EAM (force field) predicts that Co2NiAg in P2_1/m has a volume of the conventional unit cell of 103.1 Å³, a number of formula units Z of 2 and a volume per atom of 12.88 Å³.
DFT-r2SCAN predicts that simple cubic Sb has a volume of the conventional unit cell of 29.39 Å³ and a number of atoms in the cell of 1.
EAM (force field) predicts that W4Re in R-3m has a volume of the conventional unit cell (hexagonal axes, 15 atoms) of 228.6 Å³.
DFT-r2SCAN gives CSi7 in I-42m a volume of the conventional unit cell (Z = 2) of 274.1 Å³.
DFT-PBEsol gives CaAu2GeS2Se2 in C2 a volume of the conventional unit cell of 385.7 Å³, a number of formula units Z of 2 and a volume per atom of 24.11 Å³.
DFT-r2SCAN gives TiTaZn2 in P4/mmm a volume of the conventional unit cell of 62.16 Å³ and a number of formula units Z of 1.
PBE+U gives NaFeHfO4 in Pmc2_1 a volume of the conventional unit cell of 328.2 Å³, a number of atoms in the cell of 28 and a volume per atom of 11.72 Å³.
PBEsol+D3(BJ) predicts that SiGe2P3 in P-1 has a volume of the conventional unit cell (12 atoms) of 235.9 Å³.
DFT-PBEsol predicts that Ti3RuRh2 in P4/mmm has a volume of the conventional unit cell of 86.04 Å³ and a number of atoms in the cell of 6.
SevenNet-0 (machine-learned potential) gives wolframite-type MgWO4 in P2/c a volume of the conventional unit cell (Z = 2) of 137.8 Å³.
DFT-r2SCAN predicts that FeSiB in C2/m has a volume of the conventional unit cell (Z = 4) of 119.9 Å³.
DFT-r2SCAN predicts that RbLiS in P4/nmm has a volume of the conventional unit cell (Z = 2) of 141.3 Å³.
DFT-r2SCAN gives FeGeOS in Pca2_1 a volume of the conventional unit cell of 277.1 Å³, a number of atoms in the cell of 16 and a volume per atom of 17.32 Å³.
MACE-MPA-0 (machine-learned potential) predicts that VPt3Zn2 in P4/mmm has a volume of the conventional unit cell of 86.43 Å³, a number of formula units Z of 1 and a volume per atom of 14.40 Å³.
PET-MAD-S 1.6 (machine-learned potential) predicts that Pt6STe5 in Cm has a volume of the conventional unit cell of 546.6 Å³ and a number of atoms in the cell of 24.
SevenNet-l3i5 (machine-learned potential) gives CSiO4 in P321 a volume of the conventional unit cell of 137.3 Å³, a number of atoms in the cell of 12 and a volume per atom of 11.44 Å³.
vdW-DF2 predicts that RbMgH2F in P4/mmm has a volume of the conventional unit cell (5 atoms) of 71.09 Å³.
DFT-r2SCAN gives CaAuBi in F-43m a volume of the conventional unit cell of 329.0 Å³ and a number of formula units Z of 4.
DFT-PBE predicts that rock-salt PbTe in Fm-3m has a volume of the conventional unit cell (Z = 4) of 282.5 Å³.
DFT-PBEsol predicts that CsRbIrCl4Br2 in I-4m2 has a volume of the conventional unit cell of 521.7 Å³ and a number of formula units Z of 2.
r2SCAN+rVV10 gives PbFCl-type BaBrF a volume of the conventional unit cell of 149.6 Å³, a number of atoms in the cell of 6 and a volume per atom of 24.93 Å³.
DFT-r2SCAN predicts that LiGe in I4_1/a has a volume of the conventional unit cell (Z = 16) of 546.2 Å³ and a volume per atom of 17.07 Å³.
BLYP gives Pb5Se4Te in C2/m a volume of the conventional unit cell of 666.1 Å³ and a number of atoms in the cell of 20.
DFT-PBEsol predicts that Nb6PtAl in P-4m2 has a volume of the conventional unit cell of 270.4 Å³ and a number of formula units Z of 2.